With r²SCAN, we obtain for the La 3d core level of LaIr4B4 [P42/n] (reference: fcc lanthanum, in space group 225) a core-level ΔE_b of 0.23 eV, an initial-state BE shift of -0.70 eV and a core-hole screening contribution to the binding energy shift of 0.93 eV.